## ordered Sn0.2Si0.8 (#44)
PET-MAD-S 1.6 (machine-learned potential) results
formation energy: 0.10 eV/atom

## monoclinic HfSe3(001) deposited on cubic GeTe(110)
r2SCAN+rVV10 results
work of interfacial separation: 0.30 J/m2
closest atomic contact across the interface: 3.62 Å
interfacial dipole: 0.01 eV

## PtZn2Al (#194)
DFT-r2SCAN results
N(EF) including spin-orbit coupling: 0.20 per eV per atom
SOC-corrected cohesive energy: 3.49 eV/atom

## Mn7Ni (#47)
DFT-PBEsol results
remark: doubtful
magnetic moment per atom: 0.06 Bohr magnetons per atom